{"formula": "Hg3BeSe4", "sg": "I-42m", "xc": "r2SCAN+rVV10", "bulk elastic modulus [GPa]": 59}
{"formula": "Sc4Ru7Si6", "sg": "Im-3m", "xc": "DFT-r2SCAN", "bulk elastic modulus [GPa]": 183}